r2SCAN+rVV10 run on Ag3TlNa2Br6 (C2/m, No. 12) finished: atomic volume = 26.3 Å³ per atom
r2SCAN run on CeV2O9I (Pbcm, No. 57) finished: conduction-band density-of-states effective mass = 15 m_e, effective density of states in the conduction band at room temperature = 1.4e+21 cm⁻³, energy offset of the next same-spin conduction band = 0.00 eV, energy separation to the opposite-spin conduction band minimum = 0.01 eV, valence band DOS mass = 24 m_e, effective density of states for holes at room temperature = 2.9e+21 cm⁻³
r2SCAN run on Sn2Pd4MgLi (R-3m, No. 166) finished: product of resistivity and electron mean free path along the least favourable axis = 10.7 ×10⁻¹⁶ Ω m²
r2SCAN+U run on lead nickel vanadate (PbNi2V2O8) (I4_1cd, No. 110) finished: net spin moment = 0.00 μB per atom
revTPSS run on ZnFe3 (Pm-3m, No. 221) finished: atomic volume = 11.6 Å³ per atom
the learned potential PET-MAD, at its own relaxed structure and not DFT's run on Sn2Cu2Sr (C2/m, No. 12) finished: equilibrium volume predicted by a machine-learned interatomic potential = 22.36 Å³ per atom, MLFF-predicted E_form after MLFF relaxation = -0.378 eV atom⁻¹, MLIP energy above competing phases (MLIP-relaxed structures) = 2 meV per atom
r2SCAN run on Sn6Rh7Y4 (Im-3m, No. 229) finished: single-crystal elastic constant C11 = 215 GPa, single-crystal elastic constant C12 = 83.1 GPa, single-crystal elastic constant C44 = 76.4 GPa
mBEEF run on tetrapalladium sulfide (Pd4S) (P-42_1c, No. 114), +3.6% strain along [100], no Poisson relaxation finished: calculated band gap = 0.00 eV
r2SCAN run on Cu2InGaSe4 (I-4), -1% uniaxial strain along [110] finished: lowest optical-branch frequency at the BZ center (negative for an imaginary mode) = 60.30 cm⁻¹
r2SCAN run on ScMnRh6 (P4/mmm) finished: scandium 3d density of states at the Fermi energy per eV per scandium atom = 0.32, manganese 3d density of states at the Fermi energy per eV per manganese atom = 0.38, rhodium 4d density of states at the Fermi energy per eV per rhodium atom = 0.83
r2SCAN run on NiZr5As3 (P6_3/mcm, No. 193) finished: average interband dielectric loss factor ε″ over the 800–2500 nm band = 38
r2SCAN run on AuPt4U (F-43m, No. 216) finished: mean U Bader volume = 18.3 Å^3, mean Pt Bader volume = 17.3 Å^3, mean Au Bader volume = 19.8 Å^3